DFT results

## LuAsO4 (space group I41/amd)
DFT (r2SCAN) results
isochoric heat capacity (50 K): 18.0 J/(mol K)
isochoric heat capacity (100 K): 49.8 J/(mol K)
isochoric heat capacity (200 K): 88.8 J/(mol K)
isochoric heat capacity (298 K): 109.8 J/(mol K)
isochoric heat capacity (600 K): 135.6 J/(mol K)
isochoric heat capacity (1000 K): 144.0 J/(mol K)

## vanadium(IV) oxide (VO2) (space group Pnma)
r2SCAN+U results
vibrational entropy (50 K): 3.0 J/(mol K)
vibrational entropy (100 K): 11.7 J/(mol K)
vibrational entropy (200 K): 32.4 J/(mol K)
vibrational entropy (298 K): 51.3 J/(mol K)
vibrational entropy (600 K): 94.2 J/(mol K)
vibrational entropy (1000 K): 130.2 J/(mol K)
measured: VO2 (II): standard entropy = 51.57 J/(mol K) (298 K)

## NiSiSb (space group P2_1/c)
DFT (r2SCAN) results
energy above hull: 181 meV/atom
cohesive energy: 4.09 eV/atom
states at Fermi level: 0.11 per eV per atom
unenhanced Sommerfeld coefficient: 0.81 mJ/(mol K²)
density: 6.76 g/cm³
formation energy with spin-orbit coupling: -0.133 eV/atom

## Ca2PI (space group R-3m)
DFT (PBEsol) results
entropy at 298.15 K: 144.36 J/(mol K)